Simulation summary

Task: estimate the PBEsol result for Sc3Se2Te2 (space group #12).
Answer: lowest Γ-point phonon frequency excluding acoustic modes (imaginary reported as negative) 72.03 cm-1

Q: What does PBEsol give for ScZn3InO6 (space group #160) (at 8 GPa)?
A: The lowest Γ-point phonon frequency excluding acoustic modes (imaginary reported as negative) is 50.07 cm-1, the orientationally averaged electronic relative permittivity ε_r,∞ is 4.622 and the n_∞ (orientational average) is 2.150.

Q: What does PBEsol give for NaMnCl3 (space group #148) (+1.5% biaxial strain in the (11-20) plane)?
A: The lowest Γ-point phonon frequency excluding acoustic modes (imaginary reported as negative) is 79.51 cm-1.

Task: estimate the LDA result for Cu2HgSiS4 (space group #121).
Answer: lowest Γ-point phonon frequency excluding acoustic modes (imaginary reported as negative) 45.92 cm-1

Q: What does HISS give for NaGaO2 (space group #122)?
A: The lowest Γ-point phonon frequency excluding acoustic modes (imaginary reported as negative) is 149.7 cm-1.

Task: estimate the PBEsol result for Zn2TaN3 (space group #36).
Answer: lowest Γ-point phonon frequency excluding acoustic modes (imaginary reported as negative) 91.43 cm-1, mean phonon thermal conductivity κ_ph at a temperature of 300 K 22.19 W/(m K) and directionally averaged lattice thermal conductivity at 300 K without isotope scattering 23.31 W/(m K)

Q: What does r2SCAN give for Cs2SrMg2S4 (space group #12)?
A: The lowest Γ-point phonon frequency excluding acoustic modes (imaginary reported as negative) is 38.97 cm-1, the orientationally averaged electronic relative permittivity ε_r,∞ is 3.627 and the n_∞ (orientational average) is 1.905.

Task: estimate the r2SCAN result for HgZnSe2 (space group #160).
Answer: lowest Γ-point phonon frequency excluding acoustic modes (imaginary reported as negative) 29.74 cm-1, mean phonon thermal conductivity κ_ph at a temperature of 300 K 1.489 W/(m K), lattice thermal conductivity perpendicular to the c axis at 300 K 1.716 W/(m K) and directionally averaged lattice thermal conductivity at 300 K without isotope scattering 1.506 W/(m K)